Simulation summary

| crystal | functional | remark | result |
|---|---|---|---|
| InAs/In$_{0.8125}$Al$_{0.1875}$As$_{0.75}$P$_{0.25}$ grown on InAs(001) | HSE06 + spin-orbit coupling | - | electron barrier from the first layer into the second 0.346 eV; hole barrier from the first layer into the second 0.105 eV; calculated first layer's gap 0.300 eV; calculated second layer's gap 0.751 eV |
| β-Al$_{0.25}$In$_{0.25}$Ga$_{1.5}$O$_3$/β-Al$_{1.25}$In$_{0.5}$Ga$_{0.25}$O$_3$ grown on β-Ga$_2$O$_3$(−201) | a dielectric-dependent hybrid + spin-orbit coupling | - | electron barrier from the first layer into the second 0.523 eV; calculated first layer's gap 5.051 eV; calculated second layer's gap 5.586 eV |
| Si0.09375Ge0.8125Sn0.09375/Si0.34375Ge0.65625 on Ge(001) | HSE06 + spin-orbit coupling | - | electron barrier from the first layer into the second -0.163 eV; hole barrier from the first layer into the second 0.321 eV; calculated first layer's gap 0.580 eV; calculated second layer's gap 0.737 eV |
| SiGe (Ge content 31.25%)/SiGe (Ge content 84.375%) grown on Si(001) | HSE06 + spin-orbit coupling | - | electron barrier from the first layer into the second 0.212 eV; hole barrier from the first layer into the second -0.556 eV; calculated first layer's gap 0.896 eV; calculated second layer's gap 0.552 eV |
| AlAsSb (Sb content 93.75%)/InAsSb (Sb content 31.25%) grown on InAs(001) | HSE06 + spin-orbit coupling | - | electron barrier from the first layer into the second -1.275 eV; calculated first layer's gap 1.465 eV |
| β-Ga$_2$O$_3$/β-AlGaO$_3$ grown on β-AlGaO$_3$(−201) | a dielectric-dependent hybrid + spin-orbit coupling | - | electron barrier from the first layer into the second 0.870 eV; calculated first layer's gap 5.244 eV; calculated second layer's gap 6.335 eV |
| MgS0.375Se0.625/Zn0.0625Cd0.9375S0.9375Se0.0625 on InP(001) | HSE06 + spin-orbit coupling | - | electron barrier from the first layer into the second -1.232 eV; hole barrier from the first layer into the second -0.411 eV; calculated first layer's gap 3.686 eV; calculated second layer's gap 2.043 eV |
| In0.5Ga0.5P/In0.5Al0.375Ga0.125As0.8125P0.1875 on GaAs(001) | HSE06 + spin-orbit coupling | - | electron barrier from the first layer into the second -0.104 eV; hole barrier from the first layer into the second -0.347 eV; calculated first layer's gap 1.94 eV; calculated second layer's gap 1.49 eV |
| β-Al$_{0.25}$In$_{0.25}$Ga$_{1.5}$O$_3$/β-Ga$_2$O$_3$ grown on β-Al$_{0.25}$Ga$_{1.75}$O$_3$(001) | a dielectric-dependent hybrid + spin-orbit coupling | - | electron barrier from the first layer into the second 0.013 eV; calculated first layer's gap 5.082 eV; calculated second layer's gap 5.102 eV |
| In0.6875Al0.3125As0.8125P0.1875/In0.625Al0.25Ga0.125As0.5P0.5 on InP(001) | HSE06 + spin-orbit coupling | - | electron barrier from the first layer into the second 0.0870 eV; hole barrier from the first layer into the second 0.115 eV; calculated first layer's gap 1.17 eV; calculated second layer's gap 1.37 eV |
| In$_{0.3125}$Ga$_{0.6875}$As$_{0.75}$Sb$_{0.25}$/In$_{0.25}$Al$_{0.75}$As$_{0.375}$Sb$_{0.625}$ grown on InP(001) | HSE06 + spin-orbit coupling | - | electron barrier from the first layer into the second 0.830 eV; hole barrier from the first layer into the second -0.0549 eV; calculated first layer's gap 0.495 eV; calculated second layer's gap 1.27 eV |
| In$_{0.125}$Al$_{0.875}$As$_{0.3125}$Sb$_{0.6875}$/InAs grown on InAs(001) | HSE06 + spin-orbit coupling | - | electron barrier from the first layer into the second -1.297 eV; hole barrier from the first layer into the second 0.149 eV; calculated first layer's gap 1.448 eV; calculated second layer's gap 0.300 eV |
| In0.1875Al0.125Ga0.6875As0.125P0.875/GaAs0.125P0.875 on GaAs(001) | HSE06 + spin-orbit coupling | - | electron barrier from the first layer into the second -0.123 eV; hole barrier from the first layer into the second -0.147 eV; calculated first layer's gap 1.88 eV; calculated second layer's gap 1.61 eV |
| Sr$_{0.5}$Pb$_{0.5}$ZrO$_3$/CaZrO$_3$ grown on PbSnO$_3$(001) | a dielectric-dependent hybrid + spin-orbit coupling | this method failed a lab check: barrier for electrons | electron barrier from the first layer into the second 0.605 eV |
| AlAs$_{0.0625}$P$_{0.1875}$Sb$_{0.75}$/ZnTe grown on GaSb(110) | HSE06 + spin-orbit coupling | this method failed a lab check: barrier for electrons | electron barrier from the first layer into the second 0.267 eV |
| Ba$_{0.5}$Pb$_{0.5}$TiO$_3$/KNb$_{0.75}$Sb$_{0.25}$O$_3$ grown on PbSnO$_3$(001) | a dielectric-dependent hybrid + spin-orbit coupling | this method failed a lab check: barrier for electrons | electron barrier from the first layer into the second -0.148 eV |
| Hg0.5625Cd0.4375Se0.625Te0.375/Hg0.5625Cd0.4375Se0.3125Te0.6875 on CdTe(110) | HSE06 + spin-orbit coupling | a layer has next to no gap | electron barrier from the first layer into the second 0.225 eV; hole barrier from the first layer into the second -0.142 eV; calculated first layer's gap 0.027 eV; calculated second layer's gap 0.110 eV |
| PbZr$_{0.75}$Ti$_{0.25}$O$_3$/BaZrO$_3$ grown on BaZrO$_3$(001) | a dielectric-dependent hybrid + spin-orbit coupling | this method failed a lab check: barrier for electrons | electron barrier from the first layer into the second 1.08 eV |
| HgCdSe (Hg content 50%)/AlGaSb (Al content 37.5%) grown on GaSb(110) | HSE06 + spin-orbit coupling | this method failed a lab check: barrier for electrons | electron barrier from the first layer into the second 1.459 eV |
| SrZrO$_3$/SrZr$_{0.75}$Hf$_{0.25}$O$_3$ grown on SrZrO$_3$(001) | a dielectric-dependent hybrid + spin-orbit coupling | this method failed a lab check: barrier for electrons | electron barrier from the first layer into the second 0.099 eV |
| In0.125Ga0.875As0.1875Sb0.8125/GaSb on GaSb(110) | HSE06 + spin-orbit coupling | - | electron barrier from the first layer into the second 0.324 eV; hole barrier from the first layer into the second -0.062 eV; calculated first layer's gap 0.331 eV; calculated second layer's gap 0.593 eV |
| CdTe/HgCdTe (Hg content 50%) grown on Hg$_{0.5}$Cd$_{0.5}$Te(001) | HSE06 + spin-orbit coupling | - | electron barrier from the first layer into the second -0.588 eV; hole barrier from the first layer into the second -0.247 eV; calculated first layer's gap 1.262 eV; calculated second layer's gap 0.426 eV |
| SiGe (Ge content 87.5%)/SiSn (Sn content 12.5%) grown on Si$_{0.75}$Ge$_{0.25}$(001) | HSE06 + spin-orbit coupling | - | electron barrier from the first layer into the second -0.361 eV; hole barrier from the first layer into the second 0.428 eV; calculated first layer's gap 0.654 eV; calculated second layer's gap 0.721 eV |
| GaAsSb (Sb content 62.5%)/In$_{0.6875}$Al$_{0.125}$Ga$_{0.1875}$As grown on InP(001) | HSE06 + spin-orbit coupling | - | electron barrier from the first layer into the second -0.467 eV; hole barrier from the first layer into the second 0.527 eV; calculated first layer's gap 0.648 eV; calculated second layer's gap 0.708 eV |